When orthorhombic magnesium manganite (MgMn₂O₄) [Imma, no. 74] is calculated with r2SCAN with spin–orbit coupling, the magnetic anisotropy constant K is 0.10 MJ/m³ and the E_MAE is 0.023 meV per magnetic atom. We ran r2SCAN with spin–orbit coupling on rhombohedral In₃V₂F₉ [R3̄c, no. 167] and found that its magnetic anisotropy constant K is -0.14 MJ/m³ and its E_MAE is -0.11 meV per magnetic atom. When ScFeIn5 [P4/mmm] is calculated with r2SCAN with spin–orbit coupling, the magnetic anisotropy constant K is -0.66 MJ/m³ and the E_MAE is -0.63 meV per magnetic atom. When rhombohedral Hf₂VMn₃ [R3̄m, no. 166] is calculated with r2SCAN with spin–orbit coupling, the magnetic anisotropy constant K is 7.26 MJ/m³, the anisotropy field is 39 T, the κ (magnetic hardness) is 6.53, the upper bound on (BH)_max is 43 kJ/m³ and the spin magnetization μ₀M is 0.46 T.